Calculated properties

VRh5Ga4 (No. 65) was studied in DFT (r2SCAN), where its formation energy relative to the convex hull equals 23 meV atom⁻¹, its cohesive energy of the solid equals 4.98 eV atom⁻¹, its DOS at EF equals 0.42 per eV per atom, its γ_bare equals 9.9 mJ/(mol K²) and its density equals 10.32 g cm⁻³.
Within DFT (r2SCAN), crystalline Au5Sn is found to have a reaction volume change ΔV/V0 (elements → compound) of -4.27 %, a heat of formation of -16.14 kJ/mol, a reaction energy for formation from competing phases of 21.0 kJ/mol, a Young's modulus E of 48.6 GPa, a K of 130 GPa and a shear modulus G of 17 GPa.
Within PBEsol+DMFT, fluorite-type CoSi2 (Fm-3m) is found to have a linear specific heat coefficient γ of 2.601 mJ/(mol K²). When it is measured, the Sommerfeld coefficient is 3.69 mJ/(mol K²) (low-temperature specific heat).
Within DFT (r2SCAN), LaCu2Al3 (No. 63) is found to have a formation energy relative to the convex hull of 47 meV atom⁻¹, a cohesive energy of the solid of 4.19 eV atom⁻¹, a DOS at EF of 0.31 per eV per atom, a γ_bare of 4.44 mJ/(mol K²) and a density of 5.38 g cm⁻³.
Within DFT (r2SCAN), Ti8GaSb2 (No. 12) is found to have a formation energy relative to the convex hull of 77 meV atom⁻¹, a cohesive energy of the solid of 4.50 eV atom⁻¹, a DOS at EF of 0.52 per eV per atom, a γ_bare of 13.5 mJ/(mol K²), a density of 5.87 g cm⁻³ and a formation energy E_f calculated with spin–orbit coupling (SOC) of -0.371 eV atom⁻¹.
Within r2SCAN, harmonic, at constant volume, Y3Se2S2 (No. 12) is found to have a lattice specific heat at 298 K in the harmonic approximation (r2SCAN) of 163.8 J/(mol K).
Pr4Bi3 (I-43d) was studied in r2SCAN+rVV10, quasi-harmonic to first order, at constant pressure, with the electrons' part, if any, where its Cp(300 K) from r2SCAN equals 179.2 J/(mol K).
ordered Hf0.8Zr0.2Rh (No. 123) was studied in DFT (r2SCAN), where its formation energy relative to the convex hull equals 74 meV atom⁻¹, its cohesive energy of the solid equals 6.70 eV atom⁻¹, its DOS at EF equals 0.78 per eV per atom, its γ_bare equals 3.68 mJ/(mol K²), its density equals 12.64 g cm⁻³ and its formation energy E_f calculated with spin–orbit coupling (SOC) equals -0.871 eV atom⁻¹.